Simulation summary

- CuInGeSe4 [I-4, #82], point defect Mg_Cu: r²SCAN+rVV10 with HSE06 band edges (+/−) charge transition level above the VBM 1.44 eV, (+/−) charge transition level below the CBM 0.30 eV